DFT results

BiLaNa2Te4 in P2/m, #10 was studied in HSE06 hybrid DFT, where its calculated direct band gap equals 2.05 eV, its calculated E_g (with SOC) equals 1.33 eV and its calculated minimum direct band gap with spin-orbit coupling equals 1.40 eV.